Computed values

1. GaNbI$_8$ (C2/m), temperature: 600, bands: hse06, carriers: holes, doping: 19: perturbation theory (r²SCAN+U) electronic permittivity, as AMSET was given it 4.9